compound & symmetry & functional & remark & bulk-to-shear modulus ratio & longitudinal sound velocity v$_{L}$ [km s⁻¹] & S-wave velocity V$_{S}$ [km s⁻¹] & average sound velocity [km s⁻¹] & θ$_{Debye}$ [K] & minimum lattice thermal conductivity [W m-1 K-1] & measured \\
\hline
TiZnRb$_{2}$S$_{4}$ & Fddd & r2SCAN+rVV10 & - & 2.06 & 3.38 & 1.84 & 2.05 & 202 & 0.43 & - \\
Hf2ZrTaCo8 & R3m & r2SCAN & metallic, and in good metals electrons carry most of the heat & 2.25 & 5.20 & 2.75 & 3.07 & 384 & 1.0 & - \\
Bi$_{4}$Y$_{5}$Se & I4/m & r2SCAN+rVV10 & metallic, and in good metals electrons carry most of the heat & 1.62 & 3.92 & 2.28 & 2.53 & 243 & 0.49 & - \\
C$_{12}$H$_{12}$CuN$_{10}$O$_{6}$ & P$\bar{1}$ & r2SCAN+rVV10 & - & 2.36 & 3.71 & 1.93 & 2.16 & 301 & 0.92 & - \\
Y3Hf3Rh9Si2 & P-62m & r2SCAN & metallic, and in good metals electrons carry most of the heat & 2.26 & 5.17 & 2.73 & 3.05 & 352 & 0.89 & - \\
CoMoO₃(SeO₃)·H₂O & P1̄, no. 2 & r2SCAN+U & - & 1.82 & 4.94 & 2.79 & 3.10 & 411 & 1.2 & - \\
Ga$_{4}$Pt$_{3}$RuY$_{2}$ & P$\bar{4}$m2 & r2SCAN & metallic, and in good metals electrons carry most of the heat & 4.32 & 4.21 & 1.77 & 2.00 & 226 & 0.62 & - \\
AlNiSrSi$_{2}$ & I$\bar{4}$m2 & r2SCAN & metallic, and in good metals electrons carry most of the heat & 1.46 & 6.40 & 3.83 & 4.24 & 485 & 1.2 & - \\
iron tetraboride & P6$_{3}$/mmc & r2SCAN & metallic, and in good metals electrons carry most of the heat & 1.20 & 10.7 & 6.71 & 7.39 & 1142 & 3.6 & - \\
C15 Zn$_{2}$Hf & Fd$\bar{3}$m & r2SCAN & metallic, and in good metals electrons carry most of the heat & 1.59 & 4.60 & 2.69 & 2.98 & 352 & 0.87 & Debye temperature 289 K (cubic Laves phase, MgCu2 type, polycrystal, calorimetric, at 0 K, zero field) \\
CoIrTe₄ & P2/m, monoclinic & r2SCAN+rVV10 & metallic, and in good metals electrons carry most of the heat & 2.36 & 3.15 & 1.64 & 1.83 & 191 & 0.44 & - \\
Y2GaAlC & P4/mmm & r2SCAN & metallic, and in good metals electrons carry most of the heat & 1.33 & 6.29 & 3.85 & 4.25 & 472 & 1.1 & - \\
Pt7InP2 & I4/mmm & r2SCAN & metallic, and in good metals electrons carry most of the heat & 4.01 & 4.24 & 1.83 & 2.07 & 246 & 0.70 & - \\
AgGaO$_{5}$S & C2/c & r2SCAN & - & 3.33 & 5.04 & 2.33 & 2.63 & 345 & 1.1 & - \\
Rh$_{5}$CrMg$_{4}$ & P4/mmm & r2SCAN & metallic, and in good metals electrons carry most of the heat & 1.99 & 5.51 & 3.02 & 3.37 & 411 & 1.1 & - \\
In$_{3}$CuY$_{4}$ & P4/mmm & r2SCAN & metallic, and in good metals electrons carry most of the heat & 2.00 & 4.14 & 2.27 & 2.53 & 257 & 0.56 & - \\
rock-salt thulium arsenide & Fm$\bar{3}$m & r2SCAN & metallic, and in good metals electrons carry most of the heat & 1.38 & 4.44 & 2.70 & 2.98 & 310 & 0.67 & - \\
CrZn$_{3}$N$_{4}$ & Pmn2$_{1}$ & r2SCAN & - & 2.46 & 6.83 & 3.51 & 3.93 & 521 & 1.5 & - \\
ordered Mg$_{1.5}$Zn$_{0.5}$Sn & Ibam & r2SCAN & metallic, and in good metals electrons carry most of the heat & 3.02 & 3.89 & 1.86 & 2.10 & 220 & 0.53 & - \\
Ti$_{2}$SbSe$_{6}$ & C2/m & r2SCAN+rVV10 & metallic, and in good metals electrons carry most of the heat & 1.96 & 3.30 & 1.82 & 2.03 & 208 & 0.46 & - \\
ScCuOTe & P4/nmm & r2SCAN & - & 2.52 & 4.68 & 2.38 & 2.67 & 310 & 0.80 & - \\
Ba5PI5 & C2/m & r2SCAN+rVV10 & metallic, and in good metals electrons carry most of the heat & 1.98 & 2.83 & 1.56 & 1.73 & 147 & 0.27 & - \\
Ir$_{2}$Ca$_{2}$Ge$_{2}$B & C2/m & r2SCAN & metallic, and in good metals electrons carry most of the heat & 1.81 & 4.43 & 2.50 & 2.78 & 312 & 0.75 & - \\
SnNiPd$_{2}$ & P4/mmm & r2SCAN & metallic, and in good metals electrons carry most of the heat & 2.54 & 4.92 & 2.50 & 2.80 & 338 & 0.91 & - \\